Simulation summary

| Compound | Symmetry | Method | Result |
|---|---|---|---|
| ordered Ta₁.₅Nb₁.₅Ir | #25 | r2SCAN meta-GGA | interband imaginary permittivity ε″ at 0.5 eV 78; interband imaginary permittivity ε″ at 0.75 eV 68; interband imaginary permittivity ε″ at 1 eV 60; interband imaginary permittivity ε″ at 1.25 eV 41; interband imaginary permittivity ε″ at 1.5 eV 42; interband imaginary permittivity ε″ at 2 eV 38 |
| Be17 Hf2 | #166 | r2SCAN meta-GGA | interband imaginary permittivity ε″ at 3 eV 16; interband imaginary permittivity ε″ at 5 eV 12 |